Compound	Symmetry	Functional	Result
Ni5PbAs	P4/mmm	HSE06	unit cell volume 91.93 Å³; number of formula units Z 1
TiNb3C2P2	P3m1	PBEsol	unit cell volume (8 atoms) 104.3 Å³
Au6CdAg	Cmmm	r2SCAN	unit cell volume (Z = 2) 283.7 Å³; volume per atom 17.73 Å³
InGaO2	P21/m	r2SCAN	unit cell volume (80 atoms) 1136 Å³; volume per atom 14.20 Å³
Al2SiO5	C2/c	r2SCAN	unit cell volume 290.9 Å³; number of formula units Z 4
Sc5Sn3	P63/mcm	r2SCAN	unit cell volume 374.7 Å³; number of formula units Z 2
Cu2HgRuSe4	P21	r2SCAN+rVV10	unit cell volume 1563 Å³; number of atoms in the cell 80; volume per atom 19.54 Å³
Ta4B3	Cmcm	r2SCAN	unit cell volume (28 atoms) 342.4 Å³; volume per atom 12.23 Å³